Simulation summary

Crystal  Space group  Theory  Result
YSc2N3  P-3m1  Boltzmann equation in r2SCAN  share of the lattice thermal conductivity that is tunnelling between modes at 300 K by the Boltzmann equation in r2SCAN 2.65 %; ratio of the best direction's lattice thermal conductivity to the worst's at 300 K by the Boltzmann equation in r2SCAN 1.10; lattice thermal conductivity in its worst direction at 300 K by the Boltzmann equation in r2SCAN 14.85 W/(m K); mean width of the phonons, as a share of their frequency, at 300 K by the Boltzmann equation in r2SCAN 1.70 %; mean lattice thermal conductivity at 300 K by the Boltzmann equation in r2SCAN 15.87 W/(m K); mean lattice thermal conductivity in r2SCAN at 300 K in grains of 20 nm 6.83 W/(m K)
Cs3Bi3SnS8  R-3m  r2SCAN+rVV10 shifted to the HSE06 gap  calculated onset above band gap 0.72 eV; onset of direct absorption at 10 per μm 3.26 eV; direct absorption at 589 nm 0.00 per μm; efficiency of an ideal solar cell 0.5 μm thick by direct absorption 8.2 %
Heusler Co2MnSb  -  LDA  lowest optical phonon at the zone centre (negative if imaginary) 192.9 cm⁻¹
TlMnFeCl6  P312  r2SCAN+U+rVV10  hole mass (in the ab plane) 1.5 m_e; hole mass (along c) 1.4 m_e